{"compound": "HfZr2Pt4Sb4", "space_group": "I-42m", "method": "r2SCAN", "mean vibrational wavenumber of the Hf sublattice [1/cm]": 137, "mean vibrational wavenumber of the Zr sublattice [1/cm]": 190, "mean vibrational wavenumber of the Pt sublattice [1/cm]": 115, "mean vibrational wavenumber of the Sb sublattice [1/cm]": 142}